1. Sr₃S₂Se in P-3m1: PET-OMAD-S (machine-learned potential) cell volume V 165.8 Å³, number of formula units Z 1, volume per atom 27.63 Å³
2. Al3In3WO12 in R3: GGA-PBEsol cell volume (hexagonal axes) 624.3 Å³, number of atoms in the cell 57, volume per atom 10.95 Å³
3. TcMg₁₆As₇N₂₄ in Pm: r2SCANh cell volume (48 atoms) 574.6 Å³
4. CaPb₂NP in P4/mmm: BEEF-vdW cell volume 120.3 Å³, number of formula units Z 1
5. EuO in Fm-3m: PET-OMat-S (machine-learned potential) unit-cell volume 131.2 Å³, number of atoms in the cell 8
6. Pd₃Mg₂Sc₃ in Immm: r²SCAN volume of the conventional unit cell 303.2 Å³, number of atoms in the cell 16
7. KLiHgF6 in P312: GGA-PBEsol unit cell volume 145.7 Å³, number of formula units Z 1, volume per atom 16.19 Å³
8. cubic TiS₂: r²SCAN conventional cell volume (48 atoms) 944.2 Å³
9. rutile HfO2 in P42/mnm: HSE cell volume V 75.48 Å³, number of atoms in the cell 6
10. Zr₂SrBaO₆ in Pmm2: DFT-LDA unit cell volume (10 atoms) 140.9 Å³
11. Bi₂PoSe₂ in R-3m: HSE06+D3 volume of the unit cell (hexagonal axes, Z = 3) 443.4 Å³
12. TaTiC₂ in R-3m: r2SCAN+rVV10 unit cell volume (hexagonal axes) 127.1 Å³, number of atoms in the cell 12
13. ZrCdSeO₆ in P312: HSE cell volume V 111.5 Å³, number of formula units Z 1
14. Ag₉Cu₃₁ in P1: r²SCAN unit cell volume 513.2 Å³, number of atoms in the cell 40
15. WC in Fm-3m: r²SCAN unit cell volume (8 atoms) 83.12 Å³
16. AlGaCdS₄ in P3m1: HSEsol cell volume V 151.0 Å³, number of formula units Z 1
17. CaIrGaAl in C2/m: r²SCAN volume of the unit cell (16 atoms) 315.0 Å³
18. SnC₂N₂Te₂ in P-1: r2SCAN+rVV10 unit cell volume 337.2 Å³, number of formula units Z 2
19. 15R-SiC: GGA-PBE unit cell volume (hexagonal axes) 328.4 Å³, number of formula units Z 15
20. C14 Laves phase Co₂Ta: PET-OMat-S (machine-learned potential) volume of the unit cell (12 atoms) 151.7 Å³
21. Au: PET-MAD-S 1.6 (machine-learned potential) volume of the unit cell (4 atoms) 71.27 Å³
22. Au₂MgF₈ in C2/m: r2SCAN+rVV10 unit cell volume 295.2 Å³, number of atoms in the cell 22, volume per atom 13.42 Å³
23. Co₁₆ReTi₇Ge₈ in Fm-3m: r²SCAN conventional cell volume 1572 Å³, number of atoms in the cell 128
24. cubic K₃Sb in Fm-3m: r²SCAN unit cell volume (16 atoms) 605.2 Å³
25. MoHfW₂S₈ in P3m1: GFN1-xTB (tight binding) (remark: doubtful: it relaxed to a cell whose proportions differ from the given one's by over 8%) volume of the unit cell (Z = 1) 218.4 Å³
26. CuPt-ordered Ga₂PAs: PET-OMat-S+D3(BJ) (machine-learned potential) unit-cell volume (hexagonal axes) 258.3 Å³, number of formula units Z 3
27. LiCdAsS3 in Cc: r²SCAN unit cell volume 525.4 Å³, number of formula units Z 4, volume per atom 21.89 Å³
28. Au₂SrAs₄ in Fddd: r2SCAN+rVV10 cell volume (56 atoms) 1359 Å³
29. SrHgPb in P63mc: r²SCAN cell volume (Z = 2) 183.0 Å³
30. Bi₇In₈Sb in F-43m: r2SCAN+rVV10 volume of the conventional unit cell (Z = 4) 2396 Å³
31. HfTiCN in Pmm2: GGA-PBEsol volume of the conventional unit cell 44.62 Å³, number of atoms in the cell 4
32. AlAg₂ in Cmcm: HSE unit-cell volume (12 atoms) 200.7 Å³